Simulation summary

Calculations on CeAg3Br7 (#8) with r2SCAN+rVV10 yield a minimum Ag–Br interatomic distance of 2.62 Å and a minimum Ce–Br interatomic distance of 2.78 Å.
With r2SCAN+rVV10, we obtain for C8H7IO4 (#43) a theoretical bandgap energy of 2.54 eV.